Computed values

SrZnBr4 [I41/a] by r²SCAN+rVV10 => energy above hull 13 meV/atom, cohesive energy 3.30 eV/atom, density 4.43 g/cm³
cesium calcium plutonium oxide Cs2CaPu3O12 [P-1, No. 2] by r2SCAN meta-GGA => energy above hull 22 meV/atom, cohesive energy 5.21 eV/atom, density 6.06 g/cm³, formation energy with spin-orbit coupling -2.673 eV/atom
Ba2Mn(BO3)2 [R-3m] by r²SCAN+U => energy above hull 0.0 meV/atom, density 5.22 g/cm³
sodium gallium telluride NaGaTe2 [I4/mcm, No. 140] by r²SCAN+rVV10 => energy above hull 0.0 meV/atom, cohesive energy 3.00 eV/atom, density 5.10 g/cm³, formation energy with spin-orbit coupling -0.700 eV/atom
Li2PmYS4 [P2/m] by r2SCAN meta-GGA (remark: 4f levels left out) => energy above hull 6 meV/atom, density 3.69 g/cm³
C6H12MnN8O4 [P-1, No. 2] by r²SCAN+rVV10 => energy above hull 356 meV/atom, cohesive energy 4.34 eV/atom, density 1.77 g/cm³
yttrium niobium rhodium antimonide YNbRh2Sb2 [Pmn2_1, No. 31] by r2SCAN meta-GGA => energy above hull 0.0 meV/atom, cohesive energy 5.36 eV/atom, density 8.24 g/cm³, formation energy with spin-orbit coupling -0.936 eV/atom
magnesium niobium vanadium oxide Mg2Nb2VO8 [C2/c, No. 15] by r²SCAN+U => energy above hull 10 meV/atom, density 4.72 g/cm³
ruthenium titanium silicide Ru2TiSi [Fm-3m, No. 225] by r2SCAN meta-GGA => energy above hull 0.0 meV/atom, cohesive energy 6.45 eV/atom, density 8.72 g/cm³
Cd2SbP2I [C2/c, No. 15] by r²SCAN+rVV10 => energy above hull 14 meV/atom, cohesive energy 2.61 eV/atom, density 5.48 g/cm³, formation energy with spin-orbit coupling -0.271 eV/atom
rubidium tantalum molybdenum oxide RbTaMoO6 [Imma, No. 74] by r2SCAN meta-GGA => energy above hull 31 meV/atom, cohesive energy 6.05 eV/atom, density 5.49 g/cm³, formation energy with spin-orbit coupling -2.557 eV/atom
sodium lithium cobalt fluoride Na4LiCoF8 [Cmmm, No. 65] by r²SCAN+U => energy above hull 36 meV/atom, density 2.77 g/cm³